We ran r²SCAN on Hf2Co3Ru (R-3m) and found that its net magnetic moment is 4.17 μB per formula unit.
When Y3Sc6Tl2PbC3 (P4/mmm) is calculated with r²SCAN, the net magnetic moment is 0.00 μB per formula unit.
We ran GGA-PBE on HfAuGa (P-6m2) and found that its net moment is 0.00 μB per formula unit.
We ran r2SCAN+rVV10 on Rb4SrAs2 (Pnma) and found that its magnetic moment per formula unit is 0.00 μB.
We ran GGA-PBEsol on Hg2MnZnS2Se2 (Cm) (remark: not the ground state) and found that its magnetic moment is 5.00 μB/formula unit.
We ran r²SCAN on NiCuAl2 (Fm-3m) and found that its total magnetic moment per formula unit is 0.00 μB.
When CuBa2Fe2N3 (C2/c) is calculated with GGA-PBEsol, the magnetic moment is 0.00 μB per formula unit.
When KAgSe2 (Pmmm) is calculated with r²SCAN, the net magnetic moment per formula unit is 0.00 μB.
When Ti8Co3Ag (P4/mmm) is calculated with MS-PBEl, the net moment is 1.74 μB per formula unit.
When Na3AlTe3 (C2/c) is calculated with r2SCAN+rVV10, the net moment per formula unit is 0.00 μB.
We ran r2SCAN+rVV10 on Tl2ScInTe4 (I-42m) and found that its magnetic moment is 0.00 μB per formula unit.
We ran GGA-PBEsol on HfZrV2N4 (Cmmm) (remark: not the ground state) and found that its total magnetic moment is 1.81 μB per formula unit.